DFT results

1. Cu2CdGeTe2S2 in C2: r2SCAN calculated band-gap energy 0.41 eV
2. BaCaOSe in P63mc: HSE06 softest optical mode frequency at q = 0 (negative if unstable) 48.71 1/cm